{"compound": "Ag2CdTe4V", "space_group": "I-42m", "method": "HSE03", "remark": "another spin order may be lower", "net moment [μB per formula unit]": 1.10}
{"compound": "CaCd7O8", "space_group": "P-6m2", "method": "hybrid DFT (HSE06)", "net moment [μB per formula unit]": 0.00}
{"compound": "MoN3Rb3", "space_group": "C2/m", "method": "DFT (r2SCAN)", "net moment [μB per formula unit]": 0.00}
{"compound": "Ca2Sc8Pt9", "space_group": "R-3m", "method": "DFT (r2SCAN)", "net moment [μB per formula unit]": 0.00}
{"compound": "ScV3O4Cl4", "space_group": "Fmm2", "method": "rVV10", "remark": "another spin order may be lower", "net moment [μB per formula unit]": 6.0}
{"compound": "B12Pt3S8", "space_group": "R-3m", "method": "DFT (r2SCAN)", "net moment [μB per formula unit]": 0.00}
{"compound": "Fe2Pd3Ni3", "space_group": "Pmmm", "method": "DFT-PBEsol", "net moment [μB per formula unit]": 9.21}
{"compound": "W2Ga", "space_group": "Cmcm", "method": "DFT (r2SCAN)", "net moment [μB per formula unit]": 0.00}
{"compound": "BMn2Si", "space_group": "Pmn21", "method": "DFT-PBEsol", "remark": "another spin order may be lower", "net moment [μB per formula unit]": 3.29}
{"compound": "FMg3N3Nb", "space_group": "Pmmm", "method": "DFT (r2SCAN)", "net moment [μB per formula unit]": 0.00}
{"compound": "B2 ScPt", "space_group": "Pm-3m", "method": "DFT-PBE", "net moment [μB per formula unit]": 0.00}
{"compound": "GaLuO3", "space_group": "P63/mmc", "method": "DFT (r2SCAN)", "net moment [μB per formula unit]": 0.00}